Calculated properties

FeGaAl in Pmmm, no. 47 | r2SCAN meta-GGA | mean imaginary dielectric constant ε₂ due to interband transitions at wavelengths of 800 to 2500 nm 29
Ru3Rh6Pt2 in P-1, no. 2 | r2SCAN meta-GGA | mean Bader charge on ruthenium atoms 0.25 e | mean Bader charge on rhodium atoms -0.01 e | mean Bader charge on platinum atoms -0.36 e
Ga2V4O9 in P-3c1 | r2SCAN+rVV10 | elongation of the Wulff polyhedron 1 | flatness of the equilibrium crystal habit 1.12 | weighted surface energy γ̄ (Wulff shape) 1.696 J/m^2 | 5 nm particle formation energy -2.353 eV atom⁻¹ | sphericity of the Wulff shape 0.97
Ba5Ga4Te4S7 in Imm2, no. 44 | HSE06 hybrid DFT | calculated smallest direct gap 1.92 eV | calculated SOC-corrected band gap 1.84 eV | calculated minimum vertical band gap in the presence of SOC 1.84 eV
La4ZrSn3 in I4/mcm | r2SCAN meta-GGA | V/N 30 Å3/atom
P63/mmc Ho(10-10) on F-43m BeTe(110) | r2SCAN+rVV10 with HSE06 band edges (remark: this method failed a lab check: a barrier's change between two metals on one substrate; 4f levels left out) | n-type SBH 0.934 eV | p-type SBH 1.45 eV
ZrTi3Ni12 in P4/mmm, no. 123 | r2SCAN meta-GGA | real relative permittivity (n² − k²) at 633 nm 0.05 | optical dielectric constant (imaginary part, 633 nm) 58
BaMg2IrGe in P4/mmm, no. 123 | r2SCAN meta-GGA | imaginary dielectric function ε2 (interband only) at 0.5 eV 5.8 | imaginary dielectric function ε2 (interband only) at 0.75 eV 8.1 | imaginary dielectric function ε2 (interband only) at 1 eV 11 | imaginary dielectric function ε2 (interband only) at 1.25 eV 9.2 | imaginary dielectric function ε2 (interband only) at 1.5 eV 10 | imaginary dielectric function ε2 (interband only) at 2 eV 13
Ce3Pr2TbN6 in C2/m | HSE06 hybrid DFT (remark: 4f moments left out) | maximum absolute site-projected moment within Ce spheres 0.78 μB
BaMg5Pt2 in Immm, no. 71, (010)-oriented surface, 4.1 Å thick | HSE06 hybrid DFT (remark: doubtful) | D(E) averaged from about 0.2 eV below to about 0.2 eV above EF 0.460 states/eV per atom
LaVGe3 in P63/mmc, (0001) surface, ending in V over LaGe3 | r2SCAN meta-GGA | E_vac − EF 3.3 eV
Y3Rh2PtSn3 in P-62m | r2SCAN meta-GGA | nearest-neighbour Pt–Sn distance 2.79 Å | nearest-neighbour Rh–Sn distance 2.79 Å | nearest-neighbour Y–Rh distance 3.01 Å